Computed values

Q: What does r2SCAN give for Mg$_{2}$Pd$_{6}$P in Immm?
A: The width of the hyperbolic energy window is 0.00 eV, the chroma √(a*² + b*²) is 6, the L* colour parameter is 76, the CIELAB a* is 5, the b* is 3 and the smallest principal plasma frequency ħω_p is 3.54 eV.